r²SCAN run on Rb2Si4O9 in P21/m finished: net moment = 0.00 μB/formula unit
r²SCAN run on SrCuSb in P6_3/mmc, hexagonal finished: net moment = 0.00 μB/formula unit